Computed values

r2SCAN+rVV10 run on C₂₄H₂₄Cl₆Sb [P1̄, triclinic] finished: color coordinate L* = 37, CIELAB a* = 15, CIE 1976 b* coordinate = -6, C* = 17
HSE06 run on Y4InN5 [R3m] finished: theoretical VBM–CBM gap = 2.20 eV
PBEsol+DMFT at 600 K with a fixed double counting run on TiFeAs [Pnma, orthorhombic], double counting: fixed, bands: pbesol, kelvin: 600 finished: relative DMFT spectral weight of the magnetic ions at the poorer gap edge (taken as 0 for no gap or a gap set by a wide band) = 0.00 %
r2SCAN+rVV10 run on Ir (111)/α-cristobalite-structured SiO₂ (001) interface finished: interfacial separation = 1.89 angstrom
HSE06 run on Ga₇N₂P₅ [I4̄m2, tetragonal], +2.25% [001] uniaxial strain finished: theoretical VBM–CBM gap = 1.09 eV
r2SCAN+U+rVV10 run on CuMn₂O₆ [P3̄1m, trigonal] finished: slope of Eg versus pressure = -38.5 meV/GPa, theoretical band gap volume deformation potential = 1.59 eV, theoretical derivative of the smallest direct gap with respect to ln V = 1.62 eV, d ln μ/d ln V of the magnetic moment μ = 0.12, incompressibility K = 41.3 GPa
r2SCAN run on Sr3YAg4 [P4/mmm] finished: smallest silver–silver separation d_min = 3.09 angstrom, shortest Y–Ag distance = 3.11 angstrom, shortest Sr–Ag distance = 3.34 angstrom
DD-RSH-CAM run on ordered Sr₀.₂₅Ba₀.₇₅S [R3̄m, rhombohedral], lattice fixed to that of SrPb₃S₄ finished: theoretical VBM–CBM gap = 3.40 eV
r2SCAN run on LaAg₅F₈ [I4̄m2, tetragonal] (remark: signs depend on the cell's orientation) finished: electro-optical coefficient r13 = 0.47 pm/V, electro-optical coefficient r51 = 0.28 pm/V
SCAN run on CsCl-type RhIn, biaxially strained by +0.8% in the (110) plane finished: density of electronic states g(E) within roughly 0.2 eV on either side of the Fermi level = 0.568 states/eV per atom, mean carrier speed at the Fermi energy = 4.142 10⁵ m/s, energy relative to the unstrained structure = 0.871 meV per atom, mean in-plane stress σ∥ (positive = tensile) = 1.794 GPa
HSE06 run on ordered In₀.₂₅Ga₀.₇₅P₀.₅Sb₀.₅ [Amm2, orthorhombic] finished: cell volume per atom = 25.8 A^3/atom
r2SCAN+rVV10 run on I4/m Nb4N5(100) on Cmm2 V2MoO8(010) finished: shortest interatomic distance across the interface = 2.02 angstrom, interface dipole = -3.50 eV